Calculated properties

1. CaC2As2 [Pm]: r²SCAN+rVV10 volumetric mass density 4.08 g/cc, energy above the lowest-energy combination of other phases 47 meV atom⁻¹, cohesive energy (E_coh) 5.24 eV per atom, DOS at the Fermi level 0.09 per eV per atom